DFT results

PBEsol run on ZrPdAg (P63/mmc) finished: unit cell volume (Z = 2) = 105.5 Å³
MACE-MPA-0 (machine-learned potential) run on YZr2Rh (P4mm) finished: unit cell volume = 89.31 Å³, number of atoms in the cell = 4, volume per atom = 22.33 Å³